First-principles data

Task: estimate the r²SCAN+rVV10 result for K2 Se6 Y2 Zr1 (C2/m).
Answer: electron mass (along b) 0.48 m_e, electron mass (at 4° from the normal to the bc plane) 0.75 m_e and electron mass (at 4° from c) 1.6 m_e

Q: What does r²SCAN+U give for V2O3 (Pbca)?
A: The electron mass (along b) is 3.4 m_e and the electron mass (along a) is 8.2 m_e.

Task: estimate the DFT (r2SCAN) result for Al1 Cr2 S6 V1 (R3).
Answer: electron mass (in the ab plane) 3.3 m_e and electron mass (along c) 5.4 m_e

Q: What does DFT (r2SCAN) give for Cu1 Eu2 Ge4 O12 (P-1)?
A: The electron mass (at 10° from c) is 32 m_e.

Task: estimate the r²SCAN+U result for Ca1 Fe4 O8 Ra1 (P-31m).
Answer: electron mass (in the ab plane) 20 m_e and electron mass (along c) 41 m_e

Task: estimate the r²SCAN+rVV10 result for C16H18CdN12O2S2 (P-1).
Answer: electron mass (at 18° from b) 11 m_e, electron mass (at 25° from a) 15 m_e and electron mass (at 4° from [111]) 26 m_e

Q: What does r²SCAN+rVV10 give for Pb3 Sn1 Te4 (P4/mmm)?
A: The electron mass (in the ab plane) is 0.19 m_e and the electron mass (along c) is 0.21 m_e.

Task: estimate the r²SCAN+rVV10 result for Ce1 I6 Y2 (C2/m).
Answer: electron mass (along b) 0.44 m_e

Q: What does r²SCAN+U give for LiBaMnO3 (Cmcm)?
A: The electron mass (along c) is 0.89 m_e and the electron mass (along a) is 1.7 m_e.

Q: What does DFT (r2SCAN) give for Na1 O6 Sb1 Sr3 (R-3c)?
A: The electron mass (in the ab plane) is 0.43 m_e and the electron mass (along c) is 0.40 m_e.

Q: What does r²SCAN+rVV10 give for Ag5AsSe4Cl2 (Amm2)?
A: The electron mass (along b) is 0.20 m_e, the electron mass (along a) is 0.24 m_e and the electron mass (along c) is 0.33 m_e.

Q: What does r²SCAN+rVV10 give for C14H14N2Na2O5 (Pc)?
A: The electron mass (along c) is 4.8 m_e, the electron mass (along b) is 5.0 m_e and the electron mass (normal to the bc plane) is 35 m_e.

Q: What does DFT (r2SCAN) give for Li2V2O5F2 (Cc)?
A: The electron mass (at 2° from c) is 1.5 m_e, the electron mass (at 2° from the normal to the bc plane) is 6.4 m_e and the electron mass (along b) is 18 m_e.

Task: estimate the r²SCAN+rVV10 result for Ac2 Li3 Se6 Y1 (C2/m).
Answer: electron mass (at 9° from the normal to the ab plane) 0.45 m_e, electron mass (at 9° from a) 0.63 m_e and electron mass (along b) 0.65 m_e

Q: What does DFT (r2SCAN) give for Ir1 K2 Na1 O4 (I-4)?
A: The electron mass (in the ab plane) is 1.0 m_e and the electron mass (along c) is 5.0 m_e.

Task: estimate the r²SCAN+rVV10 result for C24H20Cd2Cl2N12O2 (P-1).
Answer: electron mass (at 2° from a) 1.4 m_e and electron mass (at 10° from b) 16 m_e

Q: What does r²SCAN+rVV10 give for At1 Ca1 H1 (P4/nmm)?
A: The electron mass (in the ab plane) is 0.55 m_e and the electron mass (along c) is 0.42 m_e.

Task: estimate the r²SCAN+rVV10 result for Ag1 Na1 Pu1 Se3 (Cmcm).
Answer: electron mass (along a) 3.6 m_e and electron mass (along c) 10 m_e

Task: estimate the DFT (r2SCAN) result for Cs2 Cu3 F12 Ti1 (P21/c).
Answer: electron mass (along b) 6.9 m_e and electron mass (along c) 10 m_e

Q: What does r²SCAN+rVV10 give for C6H6N2O2 (P21/c)?
A: The electron mass (normal to the bc plane) is 0.61 m_e, the electron mass (along c) is 3.6 m_e and the electron mass (along b) is 11 m_e.

Task: estimate the r²SCAN+rVV10 result for Rb3TeS2 (P-62m).
Answer: electron mass (along c) 0.071 m_e

Task: estimate the r²SCAN+rVV10 result for C2H8NO5P (P21/c).
Answer: electron mass (along b) 5.2 m_e, electron mass (at 22° from [101]) 6.8 m_e and electron mass (at 9° from [10−1]) 14 m_e

Q: What does DFT (r2SCAN) give for O10 Pb2 Ta3 Tl1 (P4/mmm)?
A: The electron mass (in the ab plane) is 0.30 m_e.

Task: estimate the r²SCAN+rVV10 result for S1 Te1 (P212121).
Answer: electron mass (along c) 0.31 m_e, electron mass (along a) 1.3 m_e and electron mass (along b) 7.1 m_e

Q: What does r²SCAN+rVV10 give for C6O3N6 (P21)?
A: The electron mass (normal to the bc plane) is 1.9 m_e, the electron mass (along c) is 3.7 m_e and the electron mass (along b) is 5.9 m_e.

Task: estimate the r²SCAN+U result for Fr1 Gd1 Mo2 O8 (P-3m1).
Answer: electron mass (in the ab plane) 1.1 m_e and electron mass (along c) 4.7 m_e

Q: What does DFT (r2SCAN) give for Li4CuNpO6 (C2)?
A: The electron mass (along a) is 3.9 m_e and the electron mass (along b) is 39 m_e.

Q: What does r²SCAN+U give for Mg3Ni3PtO8 (R-3m)?
A: The electron mass (in the ab plane) is 0.90 m_e and the electron mass (along c) is 0.89 m_e.

Q: What does DFT (r2SCAN) give for O9 P3 Ru1 (P-1)?
A: The electron mass (normal to the bc plane) is 25 m_e.

Task: estimate the DFT (r2SCAN) result for Th2Ta2O9 (C2221).
Answer: electron mass (along c) 1.3 m_e, electron mass (along a) 3.0 m_e and electron mass (along b) 9.3 m_e

Task: estimate the DFT (r2SCAN) result for Ba3 Nd1 O9 Ru2 (P63/m).
Answer: electron mass (in the ab plane) 2.2 m_e and electron mass (along c) 1.4 m_e

Q: What does r²SCAN+rVV10 give for Rb5CmO4 (Pmmn)?
A: The electron mass (along a) is 0.45 m_e, the electron mass (along b) is 0.47 m_e and the electron mass (along c) is 0.51 m_e.